NaCdO₂ (P4/mmm, #123) by SevenNet-0 (machine-learned potential) → cell volume 51.85 Å³, number of formula units Z 1